Calculations on Ca13Mg8Te7O42 (No. 146) with r2SCAN meta-GGA yield a largest e_33 over all crystal orientations of 4.25 C/m², a piezoelectric charge coefficient d_33 along the direction of its maximum of 30.6 pC/N, a maximum longitudinal piezoelectric voltage coefficient of 66.6 mV m/N, a maximum shear-mode piezoelectric charge coefficient of 27.9 pC/N, a hydrostatic piezoelectric coefficient d_h of 18.9 pC/N and a largest squared coupling factor of the longitudinal thickness mode of 24.8 %.